compound & space group & theory & result \\
\hline
I$_{3}$La$_{3}$Pb & I4$_{1}$32, No. 214 & r²SCAN+rVV10 & number of electrons in occupied 6s states per Pb atom 1.4; normalized first moment of the occupied Pb 6s projected density of states about E$_{F}$ -8.71 eV; number of electrons in occupied 6p states per Pb atom 2.9; normalized first moment of the occupied Pb 6p projected density of states about E$_{F}$ -1.82 eV; number of electrons in occupied 5d states per La atom 2.2; normalized first moment of the occupied La 5d projected density of states about E$_{F}$ -2.68 eV \\
CaLaRu2Si4 & Pm & r²SCAN & number of electrons in occupied 5d states per La atom 2.3; normalized first moment of the occupied La 5d projected density of states about E$_{F}$ -2.62 eV; number of electrons in occupied 4f states per La atom 0.2; normalized first moment of the occupied La 4f projected density of states about E$_{F}$ -1.89 eV; number of electrons in occupied 4d states per Ru atom 7.6; normalized first moment of the occupied Ru 4d projected density of states about E$_{F}$ -2.65 eV \\
B$_{2}$BaO$_{7}$Sc$_{2}$ & R32, No. 155 & r²SCAN & number of electrons in occupied 5p states per Ba atom 5.9; occupied Ba 5p band centre relative to the VBM -10.49 eV; number of electrons in occupied 3d states per Sc atom 1.2; occupied Sc 3d band centre relative to the VBM -2.11 eV; number of electrons in occupied 2p states per B atom 1.0; occupied B 2p band centre relative to the VBM -4.05 eV \\
AcITl & R$\bar{3}$m, No. 166 & r²SCAN+rVV10 & number of electrons in occupied 6s states per Tl atom 1.2; occupied Tl 6s band centre relative to the VBM -6.74 eV; number of electrons in occupied 6p states per Tl atom 2.1; number of electrons in occupied 6d states per Ac atom 2.0; number of electrons in occupied 5f states per Ac atom 0.3; occupied Ac 5f band centre relative to the VBM -3.09 eV \\
AuKTe$_{3}$ & C2/c, No. 15 & r²SCAN+rVV10 & number of electrons in occupied 3p states per K atom 6.0; occupied K 3p band centre relative to the VBM -14.16 eV; number of electrons in occupied 5d states per Au atom 9.7; occupied Au 5d band centre relative to the VBM -3.89 eV; number of electrons in occupied 5s states per Te atom 1.9; occupied Te 5s band centre relative to the VBM -11.06 eV \\
AuLa$_{2}$Zn$_{7}$ & P$\bar{4}$m2, No. 115 & r²SCAN & number of electrons in occupied 3d states per Zn atom 10; normalized first moment of the occupied Zn 3d projected density of states about E$_{F}$ -7.32 eV \\
Ac$_{2}$CdO$_{6}$Zr & P2$_{1}$/c, No. 14 & r²SCAN & number of electrons in occupied 4d states per Cd atom 9.9; occupied Cd 4d band centre relative to the VBM -6.34 eV; number of electrons in occupied 6d states per Ac atom 1.1; occupied Ac 6d band centre relative to the VBM -2.34 eV; number of electrons in occupied 5f states per Ac atom 0.4; occupied Ac 5f band centre relative to the VBM -1.82 eV \\
Eu$_{3}$Pd$_{2}$Sn$_{2}$ & Pbcm, No. 57 & r²SCAN & number of electrons in occupied 5s states per Sn atom 1.3; normalized first moment of the occupied Sn 5s projected density of states about E$_{F}$ -7.53 eV; number of electrons in occupied 5p states per Sn atom 2.9; normalized first moment of the occupied Sn 5p projected density of states about E$_{F}$ -2.10 eV \\